First-principles data

DFT-PBEsol gives SrCaTi<sub>2</sub>O<sub>6</sub> (strontium calcium titanium oxide) (P4/mmm) a cell volume (10 atoms) of 116.0 Å³.

DFT-r2SCAN gives EuCo<sub>2</sub>P<sub>2</sub> (europium cobalt phosphide) (I4/mmm) (remark: doubtful: it relaxed to a cell whose proportions differ from the given one's by over 8%) a cell volume (10 atoms) of 154.3 Å³ and a volume per atom of 15.43 Å³.

r²SCANh gives Ti<sub>15</sub>TaO<sub>32</sub> (titanium tantalum oxide) (P-4m2) a volume of the unit cell of 547.7 Å³, a number of formula units Z of 1 and a volume per atom of 11.41 Å³.

DFT-HSE06 gives the Ni-Ag-Cu-In compound Ni<sub>2</sub>AgCuIn<sub>8</sub> (P422) a volume of the unit cell of 239.6 Å³ and a number of formula units Z of 1.

DFT-PBEsol predicts that SrMg2Au (Cmcm) has a cell volume V (16 atoms) of 406.9 Å³.

DFT-r2SCAN gives Na<sub>5</sub>N<sub>3</sub>Cl<sub>4</sub> (C2/m) a unit-cell volume (Z = 2) of 476.6 Å³ and a volume per atom of 19.86 Å³.

r²SCAN+rVV10 gives SrSn<sub>2</sub>Te<sub>4</sub> (strontium tin telluride) (Cmcm) a volume of the unit cell (Z = 4) of 935.8 Å³.

DFT-r2SCAN gives Hf2CuSi3 (Amm2) a conventional cell volume (Z = 2) of 192.0 Å³ and a volume per atom of 16.00 Å³.